- Y6PtAg5 in Cmmm: r2SCAN minimum yttrium–platinum bond distance d_min 3.03 Å, minimum yttrium–silver bond distance d_min 3.06 Å